Simulation summary

According to PBEsol, Al2La2S [#166] has a lowest zone-centre optic mode frequency (negative when imaginary) of 105.8 1/cm, a phonon-induced electrical resistivity parallel to the basal plane at 300 K of 34.02 μΩ·cm, a phonon-induced electrical resistivity in the c direction at 300 K of 36.94 μΩ·cm, a λ_ep of 0.242 and an electron mean free path (EMFP) at 300 K of 10.85 nm.
According to HSE03, IrMo2Si3 [#123] (+3% biaxial strain in the (110) plane) has a lowest zone-centre optic mode frequency (negative when imaginary) of 14.47 1/cm.
According to BEEF-vdW, SnSc [#63] has a lowest zone-centre optic mode frequency (negative when imaginary) of 66.02 1/cm.
At the HISS level, beta-WB [Cmcm] (-2.4% uniaxial strain along [010]) shows a lowest zone-centre optic mode frequency (negative when imaginary) of 173.1 1/cm.
According to PET-OMAD-S (machine-learned potential), Be3MgS2Te2 [#160] has a lowest zone-centre optic mode frequency (negative when imaginary) of 33.98 1/cm.
At the GFN1-xTB (tight binding) level, alpha-titanium (+3% shear strain between [11-20] and [1-100]) shows a lowest zone-centre optic mode frequency (negative when imaginary) of 151.2 1/cm.
According to HSE06, AlIn2 [#140] has a lowest zone-centre optic mode frequency (negative when imaginary) of 54.70 1/cm.
At the PBEsol level, PtTa [#38] shows a lowest zone-centre optic mode frequency (negative when imaginary) of 59.76 1/cm.